Calculated properties

Formula, Space group, Method, Elastic modulus c11 [GPa], Elastic modulus c12 [GPa], Elastic modulus c13 [GPa], Elastic modulus c22 [GPa], Elastic modulus c23 [GPa], Elastic modulus c33 [GPa]
CaYAg4, Cmmm, r²SCAN, 123, 56.0, 20.6, 105, 57.0, 122